formula	symmetry	case	method	result
Ba2Eu2Cu2Ti2O11	P4/mmm	-	DFT (r2SCAN)	E_hull 10 meV per atom; E_coh 5.77 eV/atom; D(E_F) 0.29 per eV per atom; unrenormalized Sommerfeld coefficient γ_0 12.9 mJ/(mol K²); crystal density 6.83 g/cm^3
CoPd2Al2	Cmmm	-	DFT (r2SCAN)	E_hull 115 meV per atom; E_coh 4.65 eV/atom; D(E_F) 0.26 per eV per atom; unrenormalized Sommerfeld coefficient γ_0 3.05 mJ/(mol K²); crystal density 7.96 g/cm^3
Ce6O5N	C2/m	-	DFT (r2SCAN)	E_hull 0.0 meV per atom; E_coh 6.45 eV/atom; D(E_F) 0.48 per eV per atom; unrenormalized Sommerfeld coefficient γ_0 13.4 mJ/(mol K²); crystal density 8.13 g/cm^3
K4EuP2S8	Ibam	-	r2SCAN+rVV10	phonon contribution to the entropy (T = 50 K) 72 J/(mol K); phonon contribution to the entropy (T = 100 K) 194 J/(mol K); phonon contribution to the entropy (T = 200 K) 378 J/(mol K); phonon contribution to the entropy (T = 298 K) 506 J/(mol K); phonon contribution to the entropy (T = 600 K) 750 J/(mol K); phonon contribution to the entropy (T = 1000 K) 938 J/(mol K)
Mn2InP2	Cmmm	on the lattice of Mn2InB2	PBEsol+DMFT	electronic heat capacity coefficient 8.515 mJ/(mol K²)
TiTa8	I4/mmm	-	PBEsol+DMFT at 600 K with a fixed double counting	magnetic-ion contribution to the states at the poorer edge of the DMFT gap (0 if there is no gap or a wide band sets it) 0.00 %; electronic heat capacity coefficient by DMFT 34.2 mJ/(mol K²)
SnVO2	C2/m	-	r2SCAN+U	phonon contribution to the entropy (T = 50 K) 8.8 J/(mol K); phonon contribution to the entropy (T = 100 K) 26.8 J/(mol K); phonon contribution to the entropy (T = 200 K) 63.2 J/(mol K); phonon contribution to the entropy (T = 298 K) 93.2 J/(mol K); phonon contribution to the entropy (T = 600 K) 156.0 J/(mol K); phonon contribution to the entropy (T = 1000 K) 205.2 J/(mol K)
Fe2AlSi(110) surface	P4/mmm	7.9 Å thick layer	PBEsol+DMFT	electronic heat capacity coefficient 23.028 mJ/(mol K²)
Ru7Pd	Im-3m	with the lattice vectors of Fe7Pd	PBEsol+DMFT	electronic heat capacity coefficient 42.384 mJ/(mol K²)
sillenite-type Bi12TiO20	-	-	DFT (r2SCAN)	phonon contribution to the entropy (T = 50 K) 142 J/(mol K); phonon contribution to the entropy (T = 100 K) 350 J/(mol K); phonon contribution to the entropy (T = 200 K) 693 J/(mol K); phonon contribution to the entropy (T = 298 K) 950 J/(mol K); phonon contribution to the entropy (T = 600 K) 1472 J/(mol K); phonon contribution to the entropy (T = 1000 K) 1878 J/(mol K)
MgLaPd2Ge2	P-3m1	(10-10) surface, 3.7 Å film	PBEsol+DMFT	electronic heat capacity coefficient 6.828 mJ/(mol K²)
MoNi3	Pmmn	+0.8% biaxial strain in the (001) plane	PBEsol+DMFT	electronic heat capacity coefficient 10.320 mJ/(mol K²)
Ni5Ta3O12	R3c	-	r2SCAN, harmonic, at constant volume	constant-volume heat capacity at 298 K (r2SCAN, harmonic approximation) 396 J/(mol K)
CaNi4O8	R-3m	-	r2SCAN+U	phonon contribution to the entropy (T = 50 K) 8 J/(mol K); phonon contribution to the entropy (T = 100 K) 34 J/(mol K); phonon contribution to the entropy (T = 200 K) 108 J/(mol K); phonon contribution to the entropy (T = 298 K) 186 J/(mol K); phonon contribution to the entropy (T = 600 K) 370 J/(mol K); phonon contribution to the entropy (T = 1000 K) 526 J/(mol K)
B2S2O9	C2	-	r2SCAN+rVV10	molar heat capacity at constant volume at 50 K 18 J/(mol K); molar heat capacity at constant volume at 100 K 53 J/(mol K); molar heat capacity at constant volume at 200 K 120 J/(mol K); molar heat capacity at constant volume at 298 K 173 J/(mol K); molar heat capacity at constant volume at 600 K 260 J/(mol K); molar heat capacity at constant volume at 1000 K 296 J/(mol K)
Ge2SiSe4	P21/c	-	r2SCAN+rVV10	phonon contribution to the entropy (T = 50 K) 43.4 J/(mol K); phonon contribution to the entropy (T = 100 K) 108.5 J/(mol K); phonon contribution to the entropy (T = 200 K) 202.3 J/(mol K); phonon contribution to the entropy (T = 298 K) 265.3 J/(mol K); phonon contribution to the entropy (T = 600 K) 382.2 J/(mol K); phonon contribution to the entropy (T = 1000 K) 470.4 J/(mol K)